Calculations on 1T-RhTe2 [P-3m1] with PBEsol with the coupling to phonons yield a γ of 6.44 mJ/(mol K²).
With PBEsol, Reuss's bound at 300 K, we obtain for ZrOsP [P-62m] a bulk modulus in the Reuss approximation at 300 K calculated with the PBEsol functional of 239 GPa.
Calculations on the (110) surface of CuAlSiTe4 [I-4] with HSE06, with the vacuum from r2SCAN+rVV10 yield a surface ionisation energy calculated with HSE06 of 5.80 eV and a surface hybrid-functional (HSE06) electron affinity at the most stable facet of 4.20 eV.
Calculations on AlTlS2 [I-4m2] with HSE yield a computed Eg of 2.24 eV.